First-principles data

We ran the study of a defect (r2SCAN, along one configuration coordinate) on a vanadium substitutional on indium in Cu2ZnIn2S5 [Cm] and found that its width of the defect's emission band at half its height, at 300 K is 0.19 eV.
We ran r2SCAN shifted to the HSE06 gap on La2MgSiO6 [R-3] and found that its onset of direct absorption at 1 per μm is 5.78 eV, its theoretical onset above band gap is 0.37 eV, its onset of direct absorption at 10 per μm is 6.10 eV, its direct absorption at 589 nm is 0.00 per μm and its efficiency of an ideal solar cell 0.5 μm thick by direct absorption is 0.0 %.
We ran r2SCAN+rVV10 on C8H4Cl2S8 [C2/m] and found that its permittivity at 633 nm (ε1) is 3.3 and its permittivity at 633 nm (ε2) is 0.77.
We ran r2SCAN meta-GGA on TiP2S6 [Fdd2] and found that its electron Frohlich coupling is 2.33, its electron polaron binding is 103 meV, its hole Frohlich coupling is 1.73 and its hole polaron binding is 76 meV.